First-principles data

r2SCAN with HSE06 band edges predicts that the point defect Co$_\text{Ga}$ in Ga1 O4 V1 (No. 12) (remark: further charges may be stable) has a zero phonon line (electron capture at charge +1) of 2.42 eV, a relaxation energy (electron capture at charge +1) of 0.51 eV, a mean phonon energy (electron capture at charge +1) of 86 meV, a lower bound on the Huang Rhys factor (electron capture at charge +1) of 5.9 and an emission peak if radiative (electron capture at charge +1) of 1.91 eV.